1. Ba4BiSbO8 [Cmmm]: DFT-r2SCAN (remark: has imaginary modes; without LO-TO splitting) maximum zone-center phonon frequency (no LO-TO splitting) 694 cm⁻¹
2. Li2InAsI6 [R-3, rhombohedral]: DFT-PBEsol (remark: without LO-TO splitting) maximum zone-center phonon frequency (no LO-TO splitting) 250 cm⁻¹
3. orthorhombic Sn$_{3}$MgO$_{4}$ (tin magnesium oxide) [#38], +1.5% shear, axes [010] and [100]: rVV10 (remark: without LO-TO splitting) maximum zone-center phonon frequency (no LO-TO splitting) 547 cm⁻¹
4. rock-salt YN [#225], +2.4% shear, axes [001] and [110]: DFT-r2SCAN (remark: without LO-TO splitting) maximum zone-center phonon frequency (no LO-TO splitting) 203 cm⁻¹
5. Na2LiSb [F-43m]: DFT-PBEsol (remark: doubtful; without LO-TO splitting) maximum zone-center phonon frequency (no LO-TO splitting) 258 cm⁻¹
6. cubic CsRbV$_{2}$N$_{4}$ (cesium rubidium vanadium nitride) [#216], +1% axial strain in the [110] direction: PET-OMAD-S (machine-learned potential) (remark: without LO-TO splitting) maximum zone-center phonon frequency (no LO-TO splitting) 1053 cm⁻¹
7. tetragonal Ba-Mg-Al compound BaMgAl$_{3}$ [#119]: DFT-PBEsol (remark: without LO-TO splitting) maximum zone-center phonon frequency (no LO-TO splitting) 319 cm⁻¹
8. orthorhombic TeOCl$_{2}$ [#29]: r2SCAN+D3(BJ) (remark: doubtful: it relaxed to a cell whose proportions differ from the given one's by over 8%; without LO-TO splitting) maximum zone-center phonon frequency (no LO-TO splitting) 735 cm⁻¹